Crystal; Symmetry; Functional; Result
monoclinic K3IrF7; Cm; r2SCAN; "m*_DOS (electrons) 24 m0; CB effective density of states at 300 K 3e+21 per cm³; E(next same-spin CB) − E(lowest CB) 2.86 eV; separation between the spin-up and spin-down conduction band minima 2.51 eV; hole effective mass mh* 47 m0; hole density-of-states effective mass 13 m0"
orthorhombic Ce2US5; Pnma; r2SCAN; "m*_DOS (electrons) 0.51 m0; CB effective density of states at 300 K 9.1e+18 per cm³; E(next same-spin CB) − E(lowest CB) 0.12 eV; separation between the spin-up and spin-down conduction band minima 0.50 eV; hole effective mass mh* 11 m0; hole density-of-states effective mass 4.7 m0"
cubic AlCrF6; Fm-3m; r2SCAN+U; "m*_DOS (electrons) 2.7 m0; CB effective density of states at 300 K 1.1e+20 per cm³; E(next same-spin CB) − E(lowest CB) 0.23 eV; hole effective mass mh* 4.2 m0; hole density-of-states effective mass 6.2 m0; effective density of states in the valence band at 300 K 3.9e+20 per cm³"
orthorhombic Cs2HgPb; Cmcm; r2SCAN; "m*_DOS (electrons) 0.93 m0; CB effective density of states at 300 K 2.3e+19 per cm³; energy separation to the next conduction band 0.09 eV; hole effective mass mh* 1.2 m0; hole density-of-states effective mass 1.4 m0; effective density of states in the valence band at 300 K 4.3e+19 per cm³"
orthorhombic NbClF8; Pcca; r2SCAN+rVV10; "m*_DOS (electrons) 6.6 m0; CB effective density of states at 300 K 4.3e+20 per cm³; energy separation to the next conduction band 0.00 eV; hole effective mass mh* 25 m0; hole density-of-states effective mass 17 m0; effective density of states in the valence band at 300 K 1.8e+21 per cm³"
cubic LiNbFeSi; F-43m; r2SCAN; "m*_DOS (electrons) 0.74 m0; CB effective density of states at 300 K 1.6e+19 per cm³; energy separation to the next conduction band 0.80 eV; hole effective mass mh* 0.87 m0; hole density-of-states effective mass 3.6 m0; effective density of states in the valence band at 300 K 1.7e+20 per cm³"
Na6VO5Br; F-43m; r2SCAN; "m*_DOS (electrons) 14 m0; CB effective density of states at 300 K 1.3e+21 per cm³; energy separation to the next conduction band 0.00 eV; splitting of the top two valence bands 0.00 eV"
orthorhombic RhVO4 (rhodium orthovanadate); Pnc2; r2SCAN; "m*_DOS (electrons) 2.8 m0; CB effective density of states at 300 K 1.2e+20 per cm³; energy separation to the next conduction band 0.00 eV; hole effective mass mh* 1.2 m0; hole density-of-states effective mass 1.3 m0; effective density of states in the valence band at 300 K 3.6e+19 per cm³"
monoclinic AgFe2Br8; C2/m; r2SCAN+U+rVV10; "m*_DOS (electrons) 6.0 m0; CB effective density of states at 300 K 3.7e+20 per cm³; E(next same-spin CB) − E(lowest CB) 1.55 eV; hole effective mass mh* 5.1 m0; hole density-of-states effective mass 5.3 m0; effective density of states in the valence band at 300 K 3.1e+20 per cm³"
monoclinic BaSrSiO4; P21/m; r2SCAN; "m*_DOS (electrons) 0.51 m0; CB effective density of states at 300 K 9e+18 per cm³; energy separation to the next conduction band 0.70 eV; hole effective mass mh* 6.8 m0; hole density-of-states effective mass 11 m0; effective density of states in the valence band at 300 K 9e+20 per cm³"
Tl4AtBr3; Cmmm; r2SCAN+rVV10; "m*_DOS (electrons) 0.49 m0; CB effective density of states at 300 K 8.5e+18 per cm³; energy separation to the next conduction band 0.09 eV; hole effective mass mh* 0.38 m0; hole density-of-states effective mass 0.44 m0; effective density of states in the valence band at 300 K 7.3e+18 per cm³"
Li2CeMgSe4; P2/m; r2SCAN; "m*_DOS (electrons) 40 m0; CB effective density of states at 300 K 6.4e+21 per cm³; energy separation to the next conduction band 0.00 eV; hole effective mass mh* 0.94 m0; hole density-of-states effective mass 2.1 m0; effective density of states in the valence band at 300 K 7.9e+19 per cm³"
tetragonal Cu2MnO4; I41/amd; r2SCAN+U; "m*_DOS (electrons) 4.2 m0; CB effective density of states at 300 K 2.1e+20 per cm³; E(next same-spin CB) − E(lowest CB) 0.00 eV; hole effective mass mh* 6.9 m0; hole density-of-states effective mass 12 m0; effective density of states in the valence band at 300 K 1e+21 per cm³"
monoclinic Na2CuMnF8; C2/m; r2SCAN+U; "m*_DOS (electrons) 8.6 m0; CB effective density of states at 300 K 6.3e+20 per cm³; E(next same-spin CB) − E(lowest CB) 0.10 eV; hole effective mass mh* 32 m0; hole density-of-states effective mass 22 m0; effective density of states in the valence band at 300 K 2.5e+21 per cm³"